First-principles data

HSE06+BSE gives SO₃ (Cmcm) a lowest direct exciton binding energy of 4.344 eV.
r2SCAN predicts that ThNa₂F₆ (P321) has a hydrostatic pressure coefficient of the energy gap of 13.9 meV/GPa, a calculated V(dE_g/dV) of -0.78 eV, a calculated volume deformation potential of the minimum direct band gap of -0.68 eV and a B of 55.9 GPa.
HSE06 with r2SCAN's spin-orbit shift predicts that the 2D heterostructure PtSeS/WSSe has a calculated band gap of WSSe of 1.904 eV and a calculated band gap of PtSeS of 2.111 eV.
r2SCAN with independent particles and HSE06's gap predicts that Be2Si2AsP3 (C2) (gap: HSE06, wavelength: 589, thickness: 500) has a variation of the optical absorption onset with polarisation of 0.12 eV, an optical absorption coefficient α at 589 nm of 0.03 per μm, a maximum theoretical power conversion efficiency (PCE) of a solar absorber layer 500 nm thick of 3.1 % and an ion-clamped dielectric constant within the independent-particle approximation (IPA) of 8.70.
r2SCAN with spin–orbit coupling predicts that holes in Sr3Ge2B6O16 (P-1) (remark: The holes are so heavy that they may hop rather than move in bands, which the calculation assumes) has a thermopower at room temperature for a doping level of 1e+18 cm⁻³ of 746 μV/K, a thermopower at room temperature for a doping level of 1e+19 cm⁻³ of 548 μV/K, a thermopower at room temperature for a doping level of 1e+20 cm⁻³ of 350 μV/K and a thermopower at room temperature for a doping level of 1e+21 cm⁻³ of 156 μV/K.
r2SCAN predicts that Sb2O(SO4)2 (P41212) has a shear modulus of 16.7 GPa, a modulus of elasticity in tension of 39.0 GPa, a Poisson's ratio σ of 0.17, a density ρ of 3.90 g/cm3, a B of 16.9 GPa and a universal anisotropy of 0.87.
r2SCAN gives Nb2CoSi2 (Immm) a volume of 14 Å³ per atom.
HSE06 gives Ga₅CrB₆O₁₈ (P1̄) a calculated band gap of 5.2 eV.
LDA predicts that MnB₄ (010) (Pnnm) (8.0 Å thin film) has a vacuum work function of 6.1 eV.
r2SCAN with spin–orbit coupling predicts that p-type carriers in rankinite (Ca₃Si₂O₇) has a (S²σ/τ)_max at room temperature of 6.2 ×10¹⁰ W/(m K² s) and a (S²σ/τ)_max at T = 600 K of 7.7 ×10¹⁰ W/(m K² s).
r2SCAN gives Mg₃Dy (Fm3̄m) (remark: 4f moments left out) a magnetic moment of 0.0 μ_B/atom.
r2SCAN predicts that SmRhIn (P-62m) has an ε2 at 0.5 eV excluding the intraband (Drude) term of 102, an ε2 at 0.75 eV excluding the intraband (Drude) term of 61, an ε2 at 1 eV excluding the intraband (Drude) term of 32, an ε2 at 1.25 eV excluding the intraband (Drude) term of 27, an ε2 at 1.5 eV excluding the intraband (Drude) term of 17 and an ε2 at 2 eV excluding the intraband (Drude) term of 16.
rVV10 gives Zr₂TiS₂Se₄ (C2/m) a volume of 24 Å³ per atom.
r2SCAN gives MgNiSi2 (P21/m) an electrical resistivity at 300 K of 13 micro-ohm cm.
r2SCAN gives TlSe-type GaInSe₂ (I4/mcm) (initially P4/ncc) a volume of 26 Å³ per atom.
r2SCAN+rVV10 gives a Pnnm CuSe₂(010)/P3̄m1 TiS₂(0001) junction a shortest interfacial contact distance of 3.19 Å and an interface dipole barrier of -0.800 eV.
HSE06 with spin–orbit coupling predicts that p-type carriers in SnY₂F₈ (C2/m) has a thermopower at room temperature for a doping level of 1e+18 cm⁻³ of 658 μV/K, a thermopower at room temperature for a doping level of 1e+19 cm⁻³ of 460 μV/K, a thermopower at room temperature for a doping level of 1e+20 cm⁻³ of 262 μV/K and a thermopower at room temperature for a doping level of 1e+21 cm⁻³ of 79 μV/K.
r2SCAN+rVV10 predicts that Rb2CaPaS4 (P2/m) has an unsigned on-site spin magnetic moment (Pa, w/ SOC) of 0.84 μB.
r2SCAN with spin–orbit coupling predicts that Y₆Sr₇SeF₃₀ (R3̄) has an electronic band gap at the r2SCAN+SOC level of 5.49 eV.
HSE06 gives the fluorine–boron complex (Fᵢ–B_{Si}) in zinc blende SiGe (long-range-ordered alloy) (remark: B_Si–F_i can rearrange into a lower defect; B_Si(-1) can rearrange into a lower defect; F_i can rearrange into a lower defect) a pairing energy (Fermi level at the conduction band minimum, energy cost of separating the pair) of -0.52 eV.
HSE06 gives V₂In₂O₇ (Cm) a volume of 13 Å³ per atom.
r2SCAN predicts that Ba6MgZn5 (Cmmm) has an ε2 at 3 eV excluding the intraband (Drude) term of 3.9 and an ε2 at 5 eV excluding the intraband (Drude) term of 2.4.
r2SCAN gives PtVSi (Pnma) a magnetic moment of 0.0 μ_B/atom.
r2SCAN+rVV10 gives Li₃VO₄·8H₂O (P1) a 11 component of the elastic stiffness tensor in Voigt notation of 72.4 GPa, a 12 component of the elastic stiffness tensor in Voigt notation of 29.9 GPa, a 13 component of the elastic stiffness tensor in Voigt notation of 29.2 GPa, a 22 component of the elastic stiffness tensor in Voigt notation of 61.9 GPa, a 23 component of the elastic stiffness tensor in Voigt notation of 36.7 GPa and a 33 component of the elastic stiffness tensor in Voigt notation of 61.2 GPa.